Calculated properties

Formula; Symmetry; System; Method; Remark; Result
MnFe6Ni (0001) surface; P-6m2, no. 187; -; r2SCAN; -; specific surface energy 2.09 J m⁻²
Cr3H9S2O15; P1; -; HSE06; -; calculated energy gap 4.85 eV
AgGa3P2Se2; P-4m2, no. 115; -; r2SCAN+D3(BJ); -; electron band mass 0.11 m0
Gd3Y13O24; P1; -; r2SCAN and HSE06; signs depend on the cell's orientation; "piezoelectric modulus e21 0.01 C/m²; piezoelectric modulus e22 0.02 C/m²; piezoelectric modulus e23 0.01 C/m²; piezoelectric modulus e24 -0.01 C/m²; piezoelectric modulus e25 0.00 C/m²; piezoelectric modulus e26 0.00 C/m²"
HfZr2S2Se2Te2; Cm, no. 8; under biaxial strain of +1.2% in the (001) plane; HSE06+D3(BJ); -; density of states within about 0.2 eV of the Fermi energy 0.030 states/eV per atom
Ca4GeN4; P21/c; -; r2SCAN; -; "average Ca Bader charge 1.44 e; average Ge Bader charge 1.78 e; average N Bader charge -1.88 e"
NiBi2O6; Pnnm, no. 58; -; PBEsol; -; formation energy per atom -0.95 eV per atom
KBi2Cl8; Cmmm; -; r2SCAN+rVV10; -; "Bi 6s partial density of states at the Fermi level per eV per Bi atom 0.00; Bi 6p partial density of states at the Fermi level per eV per Bi atom 0.003; Cl 3p partial density of states at the Fermi level per eV per Cl atom 0.053"
Zr3Pt2NiSi3; P3m1; -; r2SCAN; -; electron band mass 1.18 m0
amorphous Al2SiO5; -; Nb on Al's site, mean over sites; HSE06; "this method failed its lab check; a learned potential made the glass; HSE06 spreads holes too much in silica"; "charge-state transition level (2+/+) referenced to the VBM 2.29 eV; charge-state transition level (2+/+) under the CBM 3.45 eV; charge-state transition level (+/0) referenced to the VBM 3.69 eV; charge-state transition level (+/0) under the CBM 2.05 eV; charge-state transition level (0/-) referenced to the VBM 4.58 eV; charge-state transition level (0/-) under the CBM 1.16 eV"
Zn2Sn2As3Sb; C2, no. 5; under biaxial strain of -2.4% in the (001) plane, other dimensions fixed; SG4; -; lowest optical-branch frequency at the BZ center (negative for an imaginary mode) 38.09 cm-1
Sr5Zn2; C2/c; -; r2SCAN; -; nearest-neighbour Sr–Zn distance 3.27 angstrom